DFT results

ordered In0.5Ga0.5Sb (P3m1, No. 156)
functional: LDA
V/N: 30.4 Å³ per atom

PuNiBaSe3 (Cmcm, No. 63)
functional: r2SCAN+rVV10
magnitude of the spin contribution to the nickel magnetic moment in the presence of SOC: 0.71 μ_B
magnitude of the spin contribution to the plutonium magnetic moment in the presence of SOC: 4.40 μ_B
net spin moment with SOC: 3.85 μB per formula unit

Au2Mn (I4/mmm, No. 139)
functional: r2SCAN
bulk modulus B: 131 GPa

ordered HgS0.5Se0.5 (I41/amd, No. 141)
functional: MACE-MPA-0 (machine-learned potential)
V/N: 23.2 Å³ per atom

ordered Sn0.25Ge0.75O2 (Immm, No. 71), at T = 300 K
functional: r2SCAN
κ_L along a: 29 W/mK
lattice thermal conductivity κ_l in the b direction: 23 W/mK
lattice part of the thermal conductivity along c: 16 W/mK

Mg3LiKO4 (Cm, No. 8)
functional: AFQMC
cohesive energy of the solid: 4.539 eV per atom

CuSb (Cmcm)
functional: r2SCAN
electric field gradient V_zz at Cu: -1.66 ×10²¹ V/m²
Cu quadrupolar asymmetry parameter η_Q: 0.89
modulus of the copper nuclear quadrupole coupling e²Qq/h: 8.83 MHz
max. NQR freq. (Cu): 4.97 MHz
electric field gradient V_zz at Sb: -24.7 ×10²¹ V/m²
Sb quadrupolar asymmetry parameter η_Q: 0.01

TaFr2OCl5 (I4mm, No. 107)
functional: r2SCAN+rVV10
electric field gradient V_zz at Fr: -10.5 ×10²¹ V/m²
Fr quadrupolar asymmetry parameter η_Q: 0.93
electric field gradient V_zz at Ta: -33.8 ×10²¹ V/m²
Ta quadrupolar asymmetry parameter η_Q: 0.00
modulus of the tantalum nuclear quadrupole coupling e²Qq/h: 2595 MHz
max. NQR freq. (Ta): 556 MHz

Bi2PtNi (P-3m1, No. 164)
functional: r2SCAN
bulk modulus B: 109 GPa

W0.75Mo0.25Se2/HfS2 bilayer
functional: HSE06 with r2SCAN's spin-orbit shift
calculated band gap of the bottom layer: 2.01 eV
calculated band gap of the top layer: 1.74 eV

Ga3La (001) surface (C2/m, No. 12), slab thickness = 6.9 Å
functional: LDA
work function Φ: 4.18 eV

B1 barium monoxide, conduction-band electrons
functional: PBEsol on HSE06 bands
multivalley density of states effective mass (300 K): 1.2 m_e
effective density of states (300 K): 3.1 ×10¹⁹ per cm³
model-predicted Seebeck coefficient α at a doping level of 1e18 cm⁻³ and T = 300 K: -460 μV K⁻¹
PF_max (model, 300 K): 5.9 μW/(cm K²)
electronic contribution to the dielectric constant: 3.70
phonon cutoff energy: 50 meV

MgSrBaP2 (Cmc21, No. 36)
functional: r2SCAN+rVV10
avg. on-site spring constant k of Ba: 65 N/m
avg. on-site spring constant k of Sr: 88 N/m
avg. on-site spring constant k of Mg: 87 N/m
avg. on-site spring constant k of P: 92 N/m

NbS4I (C2/c, No. 15)
functional: r2SCAN+rVV10
N(E_F): 0.071 per eV per atom

NaLiHSiB3O8 (P21/c)
functional: B3LYP
modulus of elasticity in shear (isotropic): 37.4 GPa
tensile modulus (isotropic): 91.5 GPa
polycrystalline Poisson's ratio ν: 0.224
single-crystal elastic constant C11: 126 GPa
single-crystal elastic constant C12: 24.2 GPa
single-crystal elastic constant C13: 10.6 GPa

Au6Cu5 (011) surface (Immm, No. 71)
functional: LDA
work function Φ: 5.15 eV

ordered BeTe0.75Se0.25 (P-4m2, No. 115), substitutional Li impurity at the Be site (Li_Be), 2g site at (0, 0.5, 0.61)
functional: HSE06
trap level E_t − E_v (0/−1): 0.10 eV
trap depth E_c − E_t (0/−1): 2.53 eV

Bi2PtTe (Pnma, No. 62)
functional: r2SCAN+rVV10
Pt 5d PDOS at E_F (states/eV/Pt atom): 0.19
Bi 6s PDOS at E_F (states/eV/Bi atom): 0.022
Bi 6p PDOS at E_F (states/eV/Bi atom): 0.28
Te 5s PDOS at E_F (states/eV/Te atom): 0.017
Te 5p PDOS at E_F (states/eV/Te atom): 0.14

InK2Br5 (C2, No. 5)
functional: PBEsol
minimum optical phonon frequency ω_min at the Γ point (imaginary modes negative): 24.02 cm-1

MoV3N4 (P-6m2, No. 187)
functional: PET-OMAD-S (machine-learned potential)
bulk modulus B: 324 GPa

Co2SrF6 (P-31m, No. 162)
functional: r2SCAN+U
rms vibrational amplitude of strontium in the c direction at 298 K: 0.085 angstrom
Sr RMS displacement ⊥ c at 298 K: 0.103 angstrom
rms vibrational amplitude of cobalt in the c direction at 298 K: 0.112 angstrom
Co RMS displacement ⊥ c at 298 K: 0.089 angstrom
rms vibrational amplitude of fluorine in the c direction at 298 K: 0.141 angstrom
F RMS displacement ⊥ c at 298 K: 0.125 angstrom

CrGa (Fd-3m), on the lattice of CrAl
functional: WC
highest spin magnetic moment among all atomic sites: 1.606 μ_B

Y3InO (Ama2)
functional: r2SCAN+rVV10
ρ × λ (worst axis): 113 ×10⁻¹⁶ Ω m²

Ir2S3 (Pbcn), interstitial Cu, in the growth that favours it most
functional: r2SCAN with HSE06 band edges
midgap formation energy: 2.66 eV

Cu3Zr (Pmmn, No. 59), start: r²SCAN
functional: G₀W₀@r2SCAN
excited-electron lifetime at 2 eV from one-shot GW: 6.9 fs
λ_IMFP of electrons at an energy of 2 eV (G0W0): 2.0 nm
G0W0 hole lifetime at 2 eV: 10.2 fs
inelastic mean free path (IMFP) of 2 eV holes from G₀W₀: 2.1 nm
λ_IMFP of electrons at an energy of 5 eV (G0W0): 0.72 nm

I-42d CuAlS2(110) on I41/amd TiO2(101)
functional: r2SCAN+rVV10
ideal work of separation: 1.24 J/m^2
minimum atom–atom distance between film and substrate: 1.77 angstrom
interface dipole barrier: 0.326 eV

GaHf2Sb3 (P-4m2, No. 115)
functional: Eliashberg theory (on r2SCAN's linear response, with PBEsol's spin-orbit correction)
linear specific heat coefficient γ_el (r2SCAN, incl. any SOC correction): 7.87 mJ/(mol K²)
T_c (anisotropic Eliashberg, r2SCAN, any SOC correction included): 1.1 K
electron-phonon mass enhancement parameter λ: 0.50
T_c (isotropic Migdal–Eliashberg): 1.0 K
clean-limit λ_L (r2SCAN, SOC-corrected where applicable): 62 nm
intrinsic coherence length ξ_0 (r²SCAN, SOC-corrected where applicable): 543 nm

GaInCo2Fe2Ti2 (P-4m2, No. 115)
functional: r2SCAN
ω_p: 2.14 eV
Fermi-surface rms average of v_F: 2.43 ×10⁵ m/s
ρ_0 × λ: 29.8 ×10⁻¹⁶ Ω m²
ħω_p,min: 1.58 eV
maximum plasma frequency: 2.37 eV
ρ × λ (best axis): 25.2 ×10⁻¹⁶ Ω m²

AlIrVHf (F-43m, No. 216)
functional: r2SCAN
average spin moment per V atom including induced moments: 3 μ_B

HgRb2Cl4 (P21/m, No. 11)
functional: r2SCAN+rVV10
average Bader volume of Rb: 28.1 Å3
average Bader volume of Hg: 23.9 Å3
average Bader volume of Cl: 35.2 Å3

B-type Sc2O3 (C2/m), C on O's site, site 2a at 0 0 0
functional: r2SCAN with HSE06 band edges
remark: further charges may be stable
trap level E_t − E_v (+4/+3): 1.89 eV
trap depth E_c − E_t (+4/+3): 3.34 eV
trap level E_t − E_v (+3/+2): 1.96 eV
trap depth E_c − E_t (+3/+2): 3.27 eV
trap level E_t − E_v (+2/+1): 2.50 eV
trap depth E_c − E_t (+2/+1): 2.73 eV

PbCs2Se2S (C2/m, No. 12)
functional: r2SCAN+rVV10
formation energy relative to the convex hull: 67 meV/atom
cohesive energy of the solid: 3.13 eV per atom
density ρ: 4.70 g/cm^3
DFT+SOC formation energy: -0.926 eV per atom